First-principles data

In2Al4N3As3 (P3m1) was studied in PBEsol, where its unit cell volume equals 211.9 Å³ and its number of formula units Z equals 1.
Within PET-OMat-S (machine-learned potential), Ag12NiPt (P-1, #2) is found to have a unit cell volume of 238.9 Å³ and a number of formula units Z of 1.
Within r2SCAN+U, Cl3CoTl (P63/mmc, #194) is found to have a unit cell volume of 247.5 Å³ and a number of formula units Z of 2.
HfNiSi2 (Pmn21, #31) was studied in HSE06, where its unit cell volume equals 111.8 Å³ and its number of atoms in the cell equals 8.
H4MgRb2 (Pnma, #62) was studied in r2SCAN+rVV10, where its unit cell volume (28 atoms) equals 556.4 Å³ and its volume per atom equals 19.87 Å³.
Within PET-OMat-S (machine-learned potential), C2NbZr (P4/mmm, #123) is found to have a unit cell volume of 48.65 Å³ and a number of atoms in the cell of 4.
Within Stillinger-Weber (force field), Zn2TeS (P-4m2) is found to have a unit cell volume of 96.92 Å³, a number of formula units Z of 1 and a volume per atom of 24.23 Å³.
Al4SbAs3 (Pm-3m) was studied in OFR2, where its unit cell volume equals 156.0 Å³ and its number of atoms in the cell equals 8.
Al2As6GaIn3 (Pm, #6) was studied in PBEsol, where its unit cell volume equals 304.8 Å³, its number of atoms in the cell equals 12 and its volume per atom equals 25.40 Å³.
Within LDA, BaPdLiGa (R3m) is found to have a unit cell volume (hexagonal axes, 12 atoms) of 273.2 Å³ and a volume per atom of 22.77 Å³.
Within r2SCAN, FeGaNbRh (F-43m, #216) is found to have a unit cell volume (Z = 4) of 227.7 Å³.
Br6K2Se (Fm-3m, #225) was studied in r2SCAN, where its unit cell volume (Z = 4) equals 1155 Å³.
O12V3W2 (Pbcn, #60) was studied in r2SCAN+U, where its unit cell volume equals 1085 Å³ and its number of formula units Z equals 4.
Bi2Cl8Hg3S2 (C2/m, #12) was studied in vdW-DF-cx, where its unit cell volume equals 794.1 Å³ and its number of formula units Z equals 2.
Within PBE, HfO8SnTi2 (P3m1, #156) is found to have a unit cell volume (Z = 1) of 326.6 Å³ and a volume per atom of 27.22 Å³.
Within optB88-vdW, MoS8W3 (Imm2, #44) is found to have a unit cell volume (24 atoms) of 439.1 Å³.